PBEsol predicts that Ta8Co3NiAl12 (space group R-3m) has a unit cell volume (hexagonal axes, 72 atoms) of 1039 Å³ and a volume per atom of 14.43 Å³. PET-OMATPES (a learned potential that was trained on r2SCAN), at its own relaxed structure and not DFT's gives Heusler Co2FeGa a unit cell volume (Z = 4) of 182.1 Å³. PET-OMat-S (machine-learned potential) gives ScGa2YN4 (space group Pmm2) a unit cell volume (Z = 1) of 112.5 Å³. HSE06 gives Ru4Si3Ge (space group R3) a unit cell volume (hexagonal axes) of 315.6 Å³ and a number of formula units Z of 3.